Calculated properties

crystal	system	method	average phonon broadening relative to mode frequency at 300 K from the BTE with a machine-learning force field [%]	relative coherence contribution to the lattice thermal conductivity at 300 K (BTE, machine-learned potential) [%]	four-phonon scattering fraction for heat-carrying phonons at 300 K (BTE, MLIP) [%]	MLIP-BTE mean free path Λ50 at 50% thermal conductivity accumulation at 300 K [nm]
alpha-manganese molybdate	temperature: 300	Boltzmann equation in PET-OMat, on a structure that the potential relaxed and DFT didn't	7.40	37.00	27.0	6.6